Simulation summary

Compound, Space group, Theory, Result
Ba2 S4 V1, I4/mmm, r²SCAN, closest V–S contact distance 2.32 Å; closest Ba–S contact distance 3.13 Å
Au3 S3 Sb1, R3c, r²SCAN, closest Au–S contact distance 2.32 Å; closest Sb–S contact distance 2.53 Å
B4 Si1 V3, Pmmm, r²SCAN, closest B–B contact distance 1.74 Å; closest Si–B contact distance 2.13 Å; closest V–B contact distance 2.21 Å
Fe4 Ge4 Nb3, Immm, r²SCAN, closest Fe–Ge contact distance 2.36 Å; closest Nb–Ge contact distance 2.73 Å
Ag1 Br5 Co1 K1, C2/c, r2SCAN+U+rVV10, closest Co–Br contact distance 2.40 Å; closest Ag–Br contact distance 2.54 Å; closest K–Br contact distance 3.28 Å
Sc4 Y1 Zn5, P4/mmm, r²SCAN, closest Sc–Zn contact distance 2.86 Å; closest Y–Zn contact distance 3.08 Å
NaTlI2, R-3m, r2SCAN+rVV10, closest Na–I contact distance 3.22 Å; closest Tl–I contact distance 3.48 Å
Ag1 Pt2 Zn6, C2/m, r²SCAN, closest Pt–Zn contact distance 2.66 Å; closest Ag–Zn contact distance 2.69 Å
Ba1 Cu1 O6 Te1, P312, r²SCAN, closest Te–O contact distance 1.93 Å; closest Cu–O contact distance 1.94 Å; closest Ba–O contact distance 2.68 Å
Mg13 Mn1, C2/m, r²SCAN, closest Mg–Mn contact distance 2.86 Å; closest Mg–Mg contact distance 2.93 Å
Al1 Co1 Rh1 Y2, Imm2, r²SCAN, closest Co–Al contact distance 2.44 Å; closest Rh–Al contact distance 2.54 Å; closest Y–Co contact distance 2.93 Å
Al1 Cr3 S8 Zn2, R-3m, r²SCAN, closest Zn–S contact distance 2.33 Å; closest Al–S contact distance 2.41 Å; closest Cr–S contact distance 2.41 Å
Al4 Ca2 Ni1 Pt3, P-4m2, r²SCAN, closest Ni–Al contact distance 2.44 Å; closest Pt–Al contact distance 2.44 Å; closest Ca–Pt contact distance 3.23 Å
Cl6 Dy1 K1 V1, P-31c, r2SCAN+U+rVV10, closest V–Cl contact distance 2.51 Å; closest Dy–Cl contact distance 2.63 Å; closest K–Cl contact distance 3.07 Å
Ca2 Ga4 Ge1 Pt3, P-4m2, r²SCAN, closest Pt–Ga contact distance 2.46 Å; closest Ga–Ge contact distance 2.58 Å; closest Ca–Ga contact distance 3.21 Å
linarite (PbCu(SO4)(OH)2), -, r2SCAN+U+rVV10, closest H–O contact distance 0.97 Å; closest S–O contact distance 1.47 Å; closest Cu–O contact distance 1.92 Å; closest Pb–O contact distance 2.35 Å
Cs2Ca(CO3)2, R-3m, r²SCAN, closest C–O contact distance 1.29 Å; closest Ca–O contact distance 2.35 Å; closest Cs–O contact distance 3.02 Å
Y3Ag4Zn4, Immm, r²SCAN, closest Zn–Zn contact distance 2.51 Å; closest Ag–Zn contact distance 2.59 Å; closest Y–Ag contact distance 3.13 Å; closest Y–Zn contact distance 3.14 Å
B6 Ni3 Y2, Cmmm, r²SCAN, closest B–B contact distance 1.74 Å; closest Ni–B contact distance 2.13 Å; closest Y–B contact distance 2.73 Å
Ce1 Cs1 I4, C2/c, r2SCAN+U, closest Ce–I contact distance 3.27 Å; closest Cs–I contact distance 3.88 Å
SrZnIn, Pnma, r²SCAN, closest Zn–In contact distance 2.80 Å; closest Sr–Zn contact distance 3.33 Å
Al2 Ba3 Hf1 O8, P-3m1, r²SCAN, closest Al–O contact distance 1.70 Å; closest Hf–O contact distance 2.09 Å; closest Ba–O contact distance 2.41 Å
GaSi2Te6, C2/c, r2SCAN+rVV10, closest Si–Te contact distance 2.51 Å; closest Ga–Te contact distance 2.61 Å
Au1 C3 Sc4, P6_3/mmc, r²SCAN, closest Sc–C contact distance 2.20 Å; closest Sc–Au contact distance 2.97 Å
O1 Se1 Sr1 Zn1, P2_12_12_1, r²SCAN, closest Zn–O contact distance 1.94 Å; closest Sr–O contact distance 2.44 Å; closest Zn–Se contact distance 2.46 Å
Co3 Ni1 O16 P4, Pm, r2SCAN+U, closest P–O contact distance 1.52 Å; closest Co–O contact distance 1.85 Å; closest Ni–O contact distance 1.86 Å
La2 O7 Pu2, Fd-3m, r2SCAN+U, closest Pu–O contact distance 2.23 Å; closest La–O contact distance 2.41 Å
Ce1 O6 Pd1 Ra2, Fm-3m, r²SCAN, closest Pd–O contact distance 2.03 Å; closest Ce–O contact distance 2.22 Å; closest Ra–O contact distance 3.00 Å
ScFeBC, P4/nmm, r²SCAN, closest B–C contact distance 1.46 Å; closest Fe–B contact distance 2.17 Å; closest Sc–C contact distance 2.22 Å
Al3 Au1 Hf3 Ir2, P-62m, r²SCAN, closest Au–Al contact distance 2.62 Å; closest Ir–Al contact distance 2.67 Å; closest Hf–Ir contact distance 2.80 Å
Ba2 Ga1 Zn3, Cm, r²SCAN, closest Zn–Ga contact distance 2.49 Å; closest Zn–Zn contact distance 2.49 Å; closest Ba–Ga contact distance 3.52 Å; closest Ba–Zn contact distance 3.53 Å
Ca4 Ce1 N8 Pa3, R-3m, r²SCAN, closest Pa–N contact distance 2.36 Å; closest Ce–N contact distance 2.49 Å; closest Ca–N contact distance 2.52 Å